DFT results

According to RPA@r2SCAN, B2 CsI has a formation energy of -1.94 eV/atom. Experimentally, it has a formation enthalpy of -346.6 kJ/mol (298 K). At the Eliashberg theory (on r2SCAN's linear response, with PBEsol's spin-orbit correction) level, the Mg-Au compound Mg<sub>6</sub>Au in Cmcm shows a Sommerfeld coefficient γ in r2SCAN, with any correction for spin-orbit coupling of 5.94 mJ/(mol K²), a superconducting temperature by anisotropic Eliashberg theory in r2SCAN, with any correction for spin-orbit coupling of 0.0 K, an electron-phonon coupling λ of 0.24, a superconducting temperature by isotropic Eliashberg theory of 0.0 K, a product of λ and the phonons' mean square energy in r2SCAN, with any correction for spin-orbit coupling of 111 meV² and a logarithmic mean energy of the phonons that couple in r2SCAN, with any correction for spin-orbit coupling of 16.5 meV. According to r2SCAN+rVV10, the bismuth rhodium bromide BiRhBr<sub>6</sub> in C2 has an electron mass (at 8° from [101]) of 0.75 m_e, an electron mass (along b) of 2.6 m_e and an electron mass (at 6° from [10−1]) of 5.0 m_e. According to HISS, the Ag-Cu-Sn compound Ag<sub>2</sub>CuSn<sub>2</sub> in I4/mmm has a density of states within about 0.2 eV of the Fermi level of 0.291 states/eV per atom. At the PBEsol level, Ag<sub>2</sub>YGaGeO<sub>6</sub> in C2 (pressurized to 6 GPa) shows a theoretical band gap of 1.41 eV. At the r2SCAN with HSE06 band edges level, Al on the Zn site in Zn<sub>3</sub>Se<sub>2</sub>S in Cc (4a position (0.0, 0.24, 0.51), optimal growth conditions for forming this defect) shows a formation energy with Fermi level at valence band top (charge +1) of -1.47 eV and a formation energy with Fermi level at valence band top (charge 0) of 1.17 eV. At the r2SCAN level, V3Al in Fm-3m shows a mean Bader charge (V) of 0.09 e and a mean Bader charge (Al) of -0.28 e. According to r2SCAN, Zr3NiIr2ZnIn2 in Amm2 has a permittivity at 633 nm (ε1) of 5.5 and a permittivity at 633 nm (ε2) of 24.